Simulation summary

formula	symmetry	system	theory	remark	result	experiment
zinc-blende AlAs	F-43m	Be on Al's site next to a vacancy of As	r2SCAN meta-GGA	-	(0/2+) defect level above the top of the valence band 0.41 eV; (1-/0) defect level above the top of the valence band 1.50 eV	-
Pt₂Ag₃	#139	-	OFR2	-	E_f 0.0 eV atom⁻¹	-
Tl₂HgSnTe₄	#121	p-type conduction	HSE06 + SOC	-	peak thermoelectric power factor per relaxation time at 600 K for a thermopower magnitude of 100 μV/K or more 7.7 ×10¹⁰ W/(m K² s); peak thermoelectric power factor per relaxation time at 900 K for a thermopower magnitude of 100 μV/K or more 14 ×10¹⁰ W/(m K² s)	-
La3Al7	Cmcm	-	r2SCAN meta-GGA	-	volume per atom 24 Å³ per atom	-
ZrOTe	#129	n-type carriers	r2SCAN + SOC	The undoped crystal's own electrons and holes change the coefficient by 10 μV/K or more up to 10¹⁸ per cm³ at 600 K and up to 10²⁰ at 900 K, and the second set's often at heavier doping and lower temperature too. Those values, of which some even have their sign reversed, hang on the gap, and on giving electrons and holes the same relaxation time. r2SCAN usually makes a gap too narrow. HSE06 gives these bands a gap of 1.04 eV	thermoelectric power (TEP) at 600 K with doping of 1e+18 per cubic centimetre -447 μV/K; thermoelectric power (TEP) at 600 K with doping of 1e+19 per cubic centimetre -538 μV/K; thermoelectric power (TEP) at 600 K with doping of 1e+20 per cubic centimetre -346 μV/K; thermoelectric power (TEP) at 600 K with doping of 1e+21 per cubic centimetre -165 μV/K	-
Zn₂SiO₄-V	#74	biaxial ε_∥ = -2.4%, (100) plane	r2SCAN meta-GGA	-	directionally averaged hole effective mass (harmonic mean) 1.220 m₀; E_strain 12.09 meV/atom; average in-plane stress (tensile positive) -8.269 GPa	-
C₈H₇BrN₂	#14	-	r2SCAN+rVV10 shifted to the HSE06 gap	-	photon energy hν at the 1 per micron onset of direct absorption 3.82 eV; computed offset of the absorption onset above the band gap 0.01 eV; photon energy hν at the 10 per micron onset of direct absorption 3.87 eV; α at 589 nm (direct transitions only) 0.00 per μm; maximum theoretical PV efficiency for a 0.5-micrometer-thick absorber (direct absorption only) 0.2 %	-
Ir₃Si	#140	-	r2SCAN meta-GGA	metallic, and in good metals electrons carry most of the heat	κ_el at 300 K from the Wiedemann–Franz relation 9.3 W/m-K; P-wave velocity V_P 5.14 km/s; transverse acoustic velocity 2.59 km/s; average speed of sound 2.90 km/s; T_D 361 K; minimum phonon thermal conductivity 1.0 W/m-K	-
hcp Mg	P63/mmc	+3% biaxial strain in the (0001) plane	r2SCAN meta-GGA	-	electronic DOS in a window of about ±0.2 eV centered on the Fermi energy 0.364 states/eV per atom; mean Fermi velocity ⟨v_F⟩ 10.22 10⁵ m/s	-
LaF₃	#194	-	r2SCAN meta-GGA	-	B_0 122 GPa	LaF3 (P-3c1): bulk modulus 100 GPa
FeBi2PbO6	R3	-	MACE-MPA-0 (machine-learned potential)	-	volume per atom 15 Å³ per atom	-
Pb₃Sn₂S₂Se₃	#160	biaxial ε_∥ = -1.5%, (11-20) plane	r2SCAN meta-GGA	without LO-TO splitting	highest Γ-point phonon frequency 226 1/cm	-
CsAgHfTe₃	#11	Te self-interstitial, in the growth limit that most favours this defect	r2SCAN+rVV10 with HSE06 band edges	further charges may be stable	E_form at the VBM (q = 0) 0.98 eV; E_form at the VBM (q = -1) 1.88 eV; E_form at the VBM (q = -2) 3.42 eV	-
cubic GaSb(110)/cubic AlP(110) heterostructure	-	-	r2SCAN+rVV10 with HSE06 band edges	-	VBM of GaSb relative to AlP 1.32 eV; CBM of GaSb relative to AlP -0.33 eV	-
AgCrTeO6	Cc	-	r2SCAN meta-GGA	-	Te 5p electron count per atom (filled states) 1.2; occupied Te 5p band centre relative to the VBM -6.14 eV; O 2p electron count per atom (filled states) 4.9; occupied O 2p band centre relative to the VBM -3.42 eV	-
Nb₈Ni₃Au	#12	-	GGA-PBEsol	-	electronic DOS in a window of about ±0.4 eV centered on the Fermi energy 0.780 states/eV per atom; G_VRH 72.20 GPa; Young's modulus (Voigt–Reuss–Hill average) 193.0 GPa; Poisson's ratio (Voigt–Reuss–Hill average) 0.337; polycrystalline longitudinal sound velocity 5.444 km/s; shear sound speed (polycrystalline) 2.701 km/s	-